We ran r2SCAN on Zr$_{2}$IrPd [Amm2] and found that its elastic constant C$_{11}$ is 256 GPa, its elastic constant C$_{12}$ is 163 GPa, its elastic constant C$_{13}$ is 150 GPa, its elastic constant C$_{22}$ is 168 GPa, its elastic constant C$_{23}$ is 128 GPa and its elastic constant C$_{33}$ is 259 GPa. We ran r2SCAN on HfRu$_{2}$IrB [P4/mmm] and found that its elastic constant C$_{11}$ is 550 GPa, its elastic constant C$_{12}$ is 121 GPa, its elastic constant C$_{13}$ is 127 GPa, its elastic constant C$_{33}$ is 596 GPa, its elastic constant C$_{44}$ is 143 GPa and its elastic constant C$_{66}$ is 144 GPa. We ran r2SCAN on Au$_{6}$Zn$_{8}$Ga [R$\bar{3}$] and found that its elastic constant C$_{15}$ is 8.5 GPa. We ran r2SCAN+U on BaYFeO$_{4}$ [Pnma] and found that its elastic constant C$_{11}$ is 237 GPa, its elastic constant C$_{12}$ is 72.9 GPa, its elastic constant C$_{13}$ is 88.6 GPa, its elastic constant C$_{22}$ is 298 GPa, its elastic constant C$_{23}$ is 79.0 GPa and its elastic constant C$_{33}$ is 249 GPa.